First-principles data

Cd$_{4}$SrLi$_{8}$ (space group I4/mmm) / r2SCAN / orbital-resolved DOS at E$_{F}$ for Sr 4d (eV⁻¹ per Sr atom) 1.05 / orbital-resolved DOS at E$_{F}$ for Cd 4d (eV⁻¹ per Cd atom) 0.007
Al$_{9}$Pt$_{3}$Sr$_{2}$ (space group C2/c) / r2SCAN / orbital-resolved DOS at E$_{F}$ for Sr 4d (eV⁻¹ per Sr atom) 0.30 / orbital-resolved DOS at E$_{F}$ for Pt 5d (eV⁻¹ per Pt atom) 0.075 / orbital-resolved DOS at E$_{F}$ for Al 3p (eV⁻¹ per Al atom) 0.13